Computed values

omega-zirconium (Zr) (No. 191); DFT-r2SCAN; isobaric heat capacity at 300 K: 24.8 J/(mol K); specific heat (300 K): 0.272 J g⁻¹ K⁻¹; electronic part of the specific heat: 0.6 J/(mol K); vs experiment: Zr (hexagonal, P63/mmc): heat capacity = 25.4 J/(mol K) (293 K)
AgScHfS4 (No. 74); DFT-r2SCAN; phonon entropy at 50 K: 27.3 J/(mol K); phonon entropy at 100 K: 74.2 J/(mol K); phonon entropy at 200 K: 157.5 J/(mol K); phonon entropy at 298 K: 218.4 J/(mol K); phonon entropy at 600 K: 334.6 J/(mol K); phonon entropy at 1000 K: 422.8 J/(mol K)
La2ScHfP4 (No. 10); DFT-r2SCAN; formation energy relative to the convex hull: 39 meV per atom; cohesive energy of the solid: 5.64 eV atom⁻¹; DOS at the Fermi level: 0.22 per eV per atom; band value of the electronic specific heat coefficient: 4.16 mJ/(mol K²); calculated density: 5.76 g/cc; E_form (SOC): -1.663 eV atom⁻¹
Ge2SiAs3 (No. 12); r2SCAN+rVV10; phonon entropy at 50 K: 21.6 J/(mol K); phonon entropy at 100 K: 62.4 J/(mol K); phonon entropy at 200 K: 133.8 J/(mol K); phonon entropy at 298 K: 185.4 J/(mol K); phonon entropy at 600 K: 285.0 J/(mol K); phonon entropy at 1000 K: 360.0 J/(mol K)
Nb3SeBr7 (P3m1); r2SCAN+rVV10; C_v(50 K): 88 J/(mol K); C_v(100 K): 180 J/(mol K); C_v(200 K): 242 J/(mol K); C_v(298 K): 258 J/(mol K); C_v(600 K): 271 J/(mol K); C_v(1000 K): 273 J/(mol K)
Ga2AlAsTe3 (No. 8); r2SCAN+rVV10; C_v(50 K): 65.8 J/(mol K); C_v(100 K): 115.5 J/(mol K); C_v(200 K): 153.3 J/(mol K); C_v(298 K): 164.5 J/(mol K); C_v(600 K): 172.2 J/(mol K); C_v(1000 K): 173.6 J/(mol K)
La2PtSn4 (No. 38); DFT-r2SCAN; formation energy relative to the convex hull: 18 meV per atom; cohesive energy of the solid: 4.64 eV atom⁻¹; DOS at the Fermi level: 0.39 per eV per atom; band value of the electronic specific heat coefficient: 6.44 mJ/(mol K²); calculated density: 8.19 g/cc; E_form (SOC): -0.833 eV atom⁻¹
Zr6FePd2 (P-62m); DFT-r2SCAN; formation energy relative to the convex hull: 100 meV per atom; cohesive energy of the solid: 5.48 eV atom⁻¹; DOS at the Fermi level: 1.02 per eV per atom; band value of the electronic specific heat coefficient: 21.69 mJ/(mol K²); calculated density: 7.69 g/cc
MgZr9In2 (No. 123); DFT-r2SCAN; formation energy relative to the convex hull: 17 meV per atom; cohesive energy of the solid: 5.00 eV atom⁻¹; DOS at the Fermi level: 0.92 per eV per atom; band value of the electronic specific heat coefficient: 26.0 mJ/(mol K²); calculated density: 6.66 g/cc
HfVSe2Te2 (No. 164); PBEsol+DMFT; electronic specific-heat coefficient γ: 38.376 mJ/(mol K²)
ZnCoO3 (No. 15); r2SCAN+U; C_v(50 K): 11.0 J/(mol K); C_v(100 K): 32.0 J/(mol K); C_v(200 K): 68.0 J/(mol K); C_v(298 K): 90.0 J/(mol K); C_v(600 K): 114.0 J/(mol K); C_v(1000 K): 120.5 J/(mol K)
RhAu2Ga8 (C2/m); DFT-r2SCAN; formation energy relative to the convex hull: 99 meV per atom; cohesive energy of the solid: 3.37 eV atom⁻¹; DOS at the Fermi level: 0.32 per eV per atom; band value of the electronic specific heat coefficient: 8.1 mJ/(mol K²); calculated density: 9.06 g/cc; E_form (SOC): -0.202 eV atom⁻¹